We ran r2SCAN+rVV10 on Li$_{2}$RbBr$_{3}$ (Immm, #71) and found that its nearest neighbours (Li–Br) is 2.54 Å and its nearest neighbours (Rb–Br) is 3.50 Å.
When Ti$_{2}$SeS$_{3}$ (R$\bar{3}$m, #166) is calculated with r2SCAN+rVV10, the nearest neighbours (Ti–S) is 2.42 Å and the nearest neighbours (Ti–Se) is 2.54 Å.
When Al$_{3}$ZnCo$_{2}$ (P4/mmm, #123) is calculated with r²SCAN, the nearest neighbours (Co–Al) is 2.42 Å and the nearest neighbours (Zn–Al) is 2.68 Å.
We ran r²SCAN on Pt$_{2}$Sc$_{3}$ (P$\bar{3}$m1, #164) and found that its nearest neighbours (Sc–Pt) is 2.77 Å.
We ran r²SCAN on NiLi$_{2}$P$_{2}$S$_{6}$ (P312, #149) and found that its nearest neighbours (P–S) is 2.03 Å, its nearest neighbours (Ni–S) is 2.48 Å and its nearest neighbours (Li–S) is 2.59 Å.
When In$_{2}$Ag$_{4}$Ba (I4/mcm, #140) is calculated with r²SCAN, the nearest neighbours (Ag–Ag) is 2.80 Å, the nearest neighbours (Ag–In) is 2.87 Å and the nearest neighbours (Ba–Ag) is 3.47 Å.
When VO$_{2}$(M2) is calculated with r2SCAN+U, the nearest neighbours (V–O) is 1.77 Å.
We ran r2SCAN+U+rVV10 on Mn$_{2}$AgRb$_{3}$Cl$_{9}$ (P$\bar{3}$m1, #164) and found that its nearest neighbours (Mn–Cl) is 2.43 Å, its nearest neighbours (Ag–Cl) is 2.60 Å and its nearest neighbours (Rb–Cl) is 3.53 Å.
When C$_{38}$H$_{20}$N$_{4}$O$_{2}$ (P$\bar{1}$, #2) is calculated with r2SCAN+rVV10, the nearest neighbours (C–H) is 1.08 Å, the nearest neighbours (C–N) is 1.16 Å, the nearest neighbours (C–O) is 1.33 Å and the nearest neighbours (C–C) is 1.37 Å.
We ran r²SCAN on LiInC$_{2}$O$_{6}$ (R$\bar{3}$, #148) and found that its nearest neighbours (C–O) is 1.28 Å, its nearest neighbours (Li–O) is 2.15 Å and its nearest neighbours (In–O) is 2.17 Å.
We ran r²SCAN on IrCa$_{2}$Si$_{2}$ (C2/m, #12) and found that its nearest neighbours (Ir–Si) is 2.39 Å, its nearest neighbours (Si–Si) is 2.48 Å and its nearest neighbours (Ca–Si) is 2.93 Å.
When Y$_{2}$GeS (R$\bar{3}$m, #166) is calculated with r²SCAN, the nearest neighbours (Y–Ge) is 2.85 Å and the nearest neighbours (Y–S) is 2.88 Å.